Simulation summary

Task: estimate the r²SCAN result for MgCu2GeTe4 (#121).
Answer: volume of the conventional unit cell 454.7 Å³, number of formula units Z 2 and volume per atom 28.42 Å³

Q: What does PET-MAD-S 1.6 (machine-learned potential) give for C15 LaPt2?
A: The volume of the conventional unit cell is 480.7 Å³ and the number of formula units Z is 8.

Task: estimate the r²SCAN result for Ni21Pt2B6 (#225).
Answer: volume of the conventional unit cell 1133 Å³ and number of formula units Z 4

Task: estimate the GGA-PBEsol result for Ti2NbZn (#65).
Answer: volume of the conventional unit cell (8 atoms) 127.6 Å³

Task: estimate the r²SCAN result for Ca12H4Si3O16 (P-4).
Answer: volume of the conventional unit cell 456.0 Å³, number of formula units Z 1 and volume per atom 13.03 Å³

Task: estimate the r²SCAN result for zinc-blende GeC (F-43m).
Answer: volume of the conventional unit cell 95.28 Å³ and number of formula units Z 4

Task: estimate the MACE-MPA-0 (machine-learned potential) result for Hf4Nb2CN5 (#164).
Answer: volume of the conventional unit cell 137.9 Å³, number of atoms in the cell 12 and volume per atom 11.49 Å³

Task: estimate the TM result for Fr2CuAgO4 (#38).
Answer: volume of the conventional unit cell 380.1 Å³, number of formula units Z 2 and volume per atom 23.75 Å³

Task: estimate the MACE-MPA-0 (machine-learned potential) result for NaLaHfTiO6 (F-43m).
Answer: volume of the conventional unit cell 512.1 Å³, number of atoms in the cell 40 and volume per atom 12.80 Å³

Q: What does SevenNet-l3i5+D3(BJ) (machine-learned potential) give for Mg3HgF8 (#47)?
A: The volume of the conventional unit cell is 152.8 Å³, the number of formula units Z is 1 and the volume per atom is 12.74 Å³.

Q: What does r²SCAN give for Ba2DyBiO6 (#225)?
A: The volume of the conventional unit cell is 638.0 Å³ and the number of formula units Z is 4.

Q: What does PET-OMat-S (machine-learned potential) give for Mg3CdSe2Te2 (Pmmm)?
A: The volume of the conventional unit cell (8 atoms) is 196.6 Å³.